{"formula": "amorphous 48.4SnO2·31.6HfO2·14.7ZnO·5.3In2O3", "xc": "r²SCAN", "remark": "a learned potential made the glass", "static relative permittivity": 15.817}
{"formula": "amorphous 34.2Ta2O5·65.8ZrO2", "xc": "r²SCAN", "remark": "a learned potential made the glass", "static relative permittivity": 20.087}
{"formula": "amorphous In61Si25Ga14 oxide", "xc": "r²SCAN", "remark": "a learned potential made the glass", "static relative permittivity": 12.194}
{"formula": "a-Al0.52B0.48O1.018N0.321", "xc": "r²SCAN", "remark": "a learned potential made the glass", "static relative permittivity": 6.78}
{"formula": "amorphous Si70Al15P15 oxide", "xc": "r²SCAN", "remark": "a learned potential made the glass", "static relative permittivity": 3.96}
{"formula": "amorphous 64.3ZrO2·19Y2O3·16.7HfO2", "xc": "r²SCAN", "remark": "a learned potential made the glass", "static relative permittivity": 23.886}
{"formula": "amorphous 55Ta2O5·34.1HfO2·10.9ZrO2", "xc": "r²SCAN", "remark": "a learned potential made the glass", "static relative permittivity": 19.402}
{"formula": "amorphous 56Ta2O5·16.4Al2O3·27.6SiO2", "xc": "r²SCAN", "remark": "a learned potential made the glass", "static relative permittivity": 11.952}